DFT-r2SCAN gives La2Au3Al4Ge (space group P-4m2) a cell volume V (10 atoms) of 206.8 Å³ and a volume per atom of 20.68 Å³.

r²SCANh gives Ag32BiO16N15S8 (space group P1) a unit cell volume of 1119 Å³ and a number of atoms in the cell of 72.

PET-OMAD-S (machine-learned potential) gives Y6SbAs3Se2 (space group C2) a unit cell volume (24 atoms) of 583.2 Å³.

CHGNet 0.3.0 (machine-learned potential) gives TiHfCN (space group R3m) a unit cell volume (hexagonal axes) of 132.7 Å³ and a number of formula units Z of 3.

DFT-r2SCAN predicts that GdHf6NbO16 (space group P1) has a volume of the conventional unit cell of 276.5 Å³ and a number of atoms in the cell of 24.

DFT (LDA) gives Co3PdC (space group Pm-3m) a unit cell volume of 50.98 Å³ and a number of atoms in the cell of 5.

PET-OMat-S (machine-learned potential) gives AgCu2Sn (space group P-6m2) a volume of the unit cell of 73.14 Å³ and a number of atoms in the cell of 4.

PET-MAD-S 1.6 (machine-learned potential) gives Pd4SiP (space group I4_1/amd) a cell volume V of 366.9 Å³, a number of formula units Z of 4 and a volume per atom of 15.29 Å³.

DFT-HSE06 predicts that YAu3B2 (space group P6/mmm) has a volume of the unit cell (Z = 1) of 92.52 Å³.

PBE+U predicts that Gd2Ir15Au2 (space group R-3m) has a cell volume V (hexagonal axes, 57 atoms) of 958.2 Å³.

DFT-HSE06 predicts that Sr2ScNbO6 (space group C2/m) has a cell volume (Z = 2) of 261.4 Å³.

DFT-PBEsol predicts that SrZn2N2 (space group P2/m) has a cell volume V of 72.51 Å³ and a number of atoms in the cell of 5.